formula	space group	functional	plasmonic FOM (−Re ε/Im ε) at 633 nm	total solar absorptance of an opaque surface [%]	bandwidth of hyperbolic dispersion [eV]	average imaginary part of the interband relative permittivity (800–2500 nm)
Cu(O2)F	C222_1, orthorhombic	r2SCAN+rVV10	0.18	48	0.14	17